Calculated properties

1. orthorhombic SrCu₂S₂ (Pnma): r²SCAN rms displacement of Sr along the a axis at 298 K 0.107 Å, rms vibrational amplitude of Sr in the b direction at 298 K 0.092 Å, square root of the c-axis mean-square displacement (MSD) of Sr at 298 K 0.088 Å, rms displacement of Cu along the a axis at 298 K 0.117 Å, rms vibrational amplitude of Cu in the b direction at 298 K 0.124 Å, square root of the c-axis mean-square displacement (MSD) of Cu at 298 K 0.127 Å
2. triclinic Mg₂FeTeO₆ (P1): r2SCAN+U rms displacement of Mg along the a axis at 298 K 0.071 Å, rms vibrational amplitude of Mg in the b direction at 298 K 0.072 Å, square root of the c-axis mean-square displacement (MSD) of Mg at 298 K 0.078 Å, rms displacement of Fe along the a axis at 298 K 0.070 Å, rms vibrational amplitude of Fe in the b direction at 298 K 0.070 Å, square root of the c-axis mean-square displacement (MSD) of Fe at 298 K 0.079 Å